Within G0W0@r²SCAN (with r²SCAN's spin-orbit coupling added), rhombohedral ordered Hg0.2Zn0.8Te [#160] is found to have a theoretical G0W0+SOC direct band gap of 1.35 eV and a theoretical G₀W₀+SOC gap difference E_g(direct) − E_g(fundamental) of 0.00 eV.
Within G0W0@r²SCAN (with r²SCAN's spin-orbit coupling added), spinel Mg2GeO4 is found to have a theoretical G0W0+SOC direct band gap of 6.56 eV and a theoretical G₀W₀+SOC gap difference E_g(direct) − E_g(fundamental) of 0.00 eV.
Within G0W0@r²SCAN, monoclinic BP3O6N2 [#5] is found to have a theoretical G0W0+SOC direct band gap of 9.40 eV and a theoretical G₀W₀+SOC gap difference E_g(direct) − E_g(fundamental) of 0.56 eV.
mullite-type Bi2Ga4O9 was studied in G0W0@r²SCAN (with r²SCAN's spin-orbit coupling added), where its theoretical G0W0+SOC direct band gap equals 4.62 eV and its theoretical G₀W₀+SOC gap difference E_g(direct) − E_g(fundamental) equals 0.00 eV.
Within G0W0@r²SCAN (with r²SCAN's spin-orbit coupling added), tetragonal BaZrN2 [#129] is found to have a theoretical G0W0+SOC direct band gap of 2.16 eV and a theoretical G₀W₀+SOC gap difference E_g(direct) − E_g(fundamental) of 0.00 eV.